1. LaZrPd4Al2 intermetallic [P-6m2]: DFT-r2SCAN real permittivity ε′ at 633 nm 1.8, imaginary relative permittivity (2nk) at 633 nm 11
2. AgZn2 [Fd-3m]: DFT-r2SCAN real permittivity ε′ at 633 nm -9.2, imaginary relative permittivity (2nk) at 633 nm 36
3. YFe8Al4 intermetallic [I4/mmm]: DFT-r2SCAN real permittivity ε′ at 633 nm -9.5, imaginary relative permittivity (2nk) at 633 nm 19
4. Mg5CuAg6 intermetallic [Immm]: DFT-r2SCAN real permittivity ε′ at 633 nm -11, imaginary relative permittivity (2nk) at 633 nm 8.4